Simulation summary

## Mg1 Mn4 O8 (C2/m)
r2SCAN+U results
effective electron mass at 7° to the c direction: 1.0 m_0
electron effective mass at 7° from the normal to the bc plane: 5.8 m_0
electron mass parallel to the b-axis: 8.2 m_0